tetragonal Ag1 Ru2 Sc3 [P4/mmm] / r²SCAN / interband contribution to ε_2 at 3 eV: 12 / interband contribution to ε_2 at 5 eV: 10
Th4Pt3Au [Imm2] / r²SCAN / interband contribution to ε_2 at 0.5 eV: 77 / interband contribution to ε_2 at 0.75 eV: 43 / interband contribution to ε_2 at 1 eV: 35 / interband contribution to ε_2 at 1.25 eV: 28 / interband contribution to ε_2 at 1.5 eV: 23 / interband contribution to ε_2 at 2 eV: 15
monoclinic Ba1 In8 Ir2 [C2/m] / r²SCAN / interband contribution to ε_2 at 3 eV: 15 / interband contribution to ε_2 at 5 eV: 6.6
orthorhombic Ba2 S3 Se1 Ti1 [Immm] / r2SCAN+rVV10 / interband contribution to ε_2 at 0.5 eV: 3.4 / interband contribution to ε_2 at 0.75 eV: 2.1 / interband contribution to ε_2 at 1 eV: 1.4 / interband contribution to ε_2 at 1.25 eV: 2.4 / interband contribution to ε_2 at 1.5 eV: 5.2 / interband contribution to ε_2 at 2 eV: 14